[r2SCAN meta-GGA] Sc3NbPd12 in P4/mmm, tetragonal: states at the Fermi level = 0.26 per eV per atom
[r2SCAN+U shifted to the HSE06 gap] Ba2Ta3WO12 in R-3m, rhombohedral: refractive index at 589 nm (across c) = 2.26, refractive index at 589 nm (along c) = 2.32